Computed values

1. C2/c ferrous metasilicate clinopyroxene: r2SCAN+U elastic constant (C46) 2.4 GPa
2. YHfCo2 in P4/mmm: r2SCAN meta-GGA elastic constant (C11) 214 GPa, elastic constant (C12) 60.5 GPa, elastic constant (C13) 60.0 GPa, elastic constant (C33) 214 GPa, elastic constant (C44) 58.9 GPa, elastic constant (C66) 64.8 GPa
3. AgMnSeF2 in P4/mmm: r2SCAN meta-GGA elastic constant (C11) 219 GPa, elastic constant (C12) 70.0 GPa, elastic constant (C13) 31.4 GPa, elastic constant (C33) 69.4 GPa, elastic constant (C44) 19.3 GPa, elastic constant (C66) 33.7 GPa
4. Ca2Pd7GaP3 in I-4m2: r2SCAN meta-GGA elastic constant (C11) 182 GPa, elastic constant (C12) 77.9 GPa, elastic constant (C13) 118 GPa, elastic constant (C33) 179 GPa, elastic constant (C44) 43.0 GPa, elastic constant (C66) 23.4 GPa
5. Sr3V2O6 in P-1: r2SCAN+U elastic constant (C45) 21.3 GPa, elastic constant (C46) 19.5 GPa, elastic constant (C56) 18.9 GPa
6. Ba2MgFe2B2P4O18 in P1: r2SCAN+U elastic constant (C11) 126 GPa, elastic constant (C12) 70.4 GPa, elastic constant (C13) 70.2 GPa, elastic constant (C22) 182 GPa, elastic constant (C23) 70.8 GPa, elastic constant (C33) 152 GPa
7. Sr4Rh3Zn in Pmm2: r2SCAN meta-GGA elastic constant (C11) 93.0 GPa, elastic constant (C12) 17.5 GPa, elastic constant (C13) 34.0 GPa, elastic constant (C22) 67.6 GPa, elastic constant (C23) 30.7 GPa, elastic constant (C33) 49.4 GPa
8. gadolinium titanate (Gd2Ti2O7) in Cmc2_1: r2SCAN and HSE06 elastic constant (C44) 35.5 GPa, elastic constant (C55) 108 GPa, elastic constant (C66) 67.8 GPa
9. GdCu3Fe4O12 in Im-3: r2SCAN+U elastic constant (C11) 345 GPa, elastic constant (C12) 143 GPa, elastic constant (C44) 103 GPa
10. RbCuCl3 in C2/c: r2SCAN meta-GGA elastic constant (C11) 30.3 GPa, elastic constant (C12) 10.4 GPa, elastic constant (C13) 7.5 GPa, elastic constant (C22) 32.3 GPa, elastic constant (C23) 6.9 GPa, elastic constant (C33) 32.0 GPa
11. Li2Fe3(P2O7)2 in P2_1/c: r2SCAN+U elastic constant (C46) -11.9 GPa
12. Ba4PdAs in P2/m: r2SCAN+rVV10 elastic constant (C11) 19.4 GPa, elastic constant (C12) 7.5 GPa, elastic constant (C13) 9.0 GPa, elastic constant (C22) 29.5 GPa, elastic constant (C23) 9.4 GPa, elastic constant (C33) 28.3 GPa